Simulation summary

According to r2SCAN+U, PbCu2(SeO3)2Br2 (Cmcm) has a magnetization M of 0.00 μ_B/atom.